Simulation summary

Compound; Space group; Method; Result
In₄Pd₂YBa; Amm2; r²SCAN; heat of formation -0.66 eV atom⁻¹
MnLa₄Se₇; Cm; r2SCAN+rVV10; ⟨μ_spin(Mn)⟩ including induced moments 5 μB